P3Pd9Sb2Sr (P63/mmc, hexagonal), element: Sr by a learned potential, harmonic, at constant volume, on a structure that the potential relaxed and DFT didn't → harmonic heat capacity at 298 K by a learned potential 351 J/(mol K)
L12 InPt3 (Pm-3m, cubic) by GGA-PBEsol → wavenumber of the lowest-lying optical phonon at the Brillouin zone centre (negative if imaginary) 103.2 cm^-1, average linear CTE at 300 K 10.10 10⁻⁶/K, Grüneisen constant γ at 300 K 2.697, heat capacity Cp at 300 K 101.20 J/(mol K), entropy S at T = 298.15 K 165.00 J/(mol K)
rhombohedral CuLaO3 by r²SCAN, harmonic, at constant volume → molar heat capacity at constant volume at 298 K (harmonic, r²SCAN) 102.5 J/(mol K)
LiYbAs (P-62m) by a learned potential, harmonic, at constant volume, on a structure that the potential relaxed and DFT didn't → harmonic heat capacity at 298 K by a learned potential 69.0 J/(mol K)
CsTe2Y (R-3m, rhombohedral) by PET-OMAD-S (machine-learned potential) → wavenumber of the lowest-lying optical phonon at the Brillouin zone centre (negative if imaginary) 54.07 cm^-1, average linear CTE at 300 K 17.13 10⁻⁶/K, linear thermal expansion coefficient perpendicular to the c axis at 300 K 15.56 10⁻⁶/K, αc at 300 K 20.25 10⁻⁶/K, Grüneisen constant γ at 300 K 1.346, heat capacity Cp at 300 K 100.00 J/(mol K)
PPt3Sr (P4mm, tetragonal) by PBEsol, harmonic → PBEsol first phonon gap edge ratio (upper/lower, 1 if gapless) 1.58, E_ZPE from PBEsol phonons 28.2 meV atom⁻¹, phonon entropy at 298 K calculated with the PBEsol functional 190.0 J/(mol K)
CdHgS2 (P3m1, trigonal) by GGA-PBEsol → wavenumber of the lowest-lying optical phonon at the Brillouin zone centre (negative if imaginary) 32.56 cm^-1, average linear CTE at 300 K 3.158 10⁻⁶/K, αc at 300 K 4.423 10⁻⁶/K, Grüneisen constant γ at 300 K 0.373, heat capacity Cp at 300 K 93.36 J/(mol K), entropy S at T = 298.15 K 160.28 J/(mol K)
ThAu2Ga2 (I4/mmm), element: Au by PBEsol, harmonic, at constant volume → vibrational heat capacity at 298 K from PBEsol harmonic phonon calculations 121.0 J/(mol K)